Calculated properties

LiSrPrTeO₆ (Cm)
functional: r²SCAN
remark: 4f moments left out
total spin moment per formula unit: 0.00 μB

Mn2STe (R3m)
functional: GGA-PBE
remark: another spin order may be lower
total spin moment per formula unit: 9.66 μB

Sc2ZrMoN4 (P-1)
functional: r²SCAN
total spin moment per formula unit: 0.00 μB

Ba₅Pb₃ (I4/mcm)
functional: r²SCAN
total spin moment per formula unit: 0.00 μB

NaLiV₂O₆ (C2/c)
functional: r²SCAN
total spin moment per formula unit: 0.00 μB

MgAu₂S₂ (P1̄)
functional: r2SCAN+rVV10
total spin moment per formula unit: 0.00 μB

Bi₅GaF₆ (R32)
functional: r²SCAN
total spin moment per formula unit: 0.00 μB

Sr3WTe5 (Pm)
functional: r²SCAN
total spin moment per formula unit: 0.00 μB